sodium manganese indium bromide NaMnInBr<sub>4</sub> (P2<sub>1</sub>/m) | r2SCAN+U+rVV10 | E<sub>hull</sub>: 75 meV/atom | density: 3.95 g/cm3